Simulation summary

r2SCAN meta-GGA predicts that tetragonal Ti₂TaP₂ (space group P4/mbm) has a CIELAB lightness of 76, a CIE 1976 a* coordinate of 3, a b* of 4 and a C* value in CIELAB color space of 5.

r2SCAN meta-GGA gives tetragonal Ta₂Pd₉Cu (space group P4/mmm) a CIELAB lightness of 83, a CIE 1976 a* coordinate of 0.00, a b* of 2 and a C* value in CIELAB color space of 2.

r2SCAN meta-GGA gives La8O5N3 (space group R-3m) a CIELAB lightness of 70, a CIE 1976 a* coordinate of 35, a b* of 70 and a C* value in CIELAB color space of 78.

r2SCAN meta-GGA predicts that hexagonal Zr₂WB₆ (space group P6/mmm) has a CIELAB lightness of 76, a CIE 1976 a* coordinate of 3, a b* of 9 and a C* value in CIELAB color space of 10.